Calculated properties

Within WC, KGeSb in P3m1 is found to have a cell volume of 94.49 Å³ and a number of formula units Z of 1.

CrRu3 in Pmmn was studied in r2SCAN+rVV10, where its cell volume (Z = 2) equals 103.4 Å³.

Cs2PtF6 in P-3m1 was studied in r2SCAN, where its cell volume (9 atoms) equals 168.3 Å³ and its volume per atom equals 18.70 Å³.

RbMgAsO4 in P21/m was studied in HSE06, where its cell volume (14 atoms) equals 257.6 Å³.

Hf2ZrTiS2Se6 in Cm was studied in r2SCAN+D3(BJ), where its cell volume (24 atoms) equals 570.1 Å³.

Within r2SCAN+rVV10, CsNb3S6 in P-62m is found to have a cell volume (10 atoms) of 258.5 Å³.

Cs6O2ClBr in Cmmm was studied in HSE06, where its cell volume equals 755.0 Å³ and its number of atoms in the cell equals 20.

Cd2HgTe3 in P3m1 was studied in PET-OMAD-S (machine-learned potential), where its cell volume (6 atoms) equals 206.3 Å³.